Sr<sub>4</sub>SeS<sub>3</sub> [Pm-3m]
functional: HSE06
volume of the conventional unit cell: 226.5 Å³
number of atoms in the cell: 8
volume per atom: 28.31 Å³

TaMoSe4 [P2/m]
functional: LDA
unit cell volume (6 atoms): 119.8 Å³

ZrHfSr<sub>2</sub>Sb<sub>4</sub> [P2/m]
functional: PET-MAD-S 1.6 (machine-learned potential)
cell volume V: 240.7 Å³
number of formula units Z: 1
volume per atom: 30.08 Å³

SnZnRb<sub>2</sub> [Cmcm]
functional: HSE06
volume of the conventional unit cell: 646.9 Å³
number of formula units Z: 4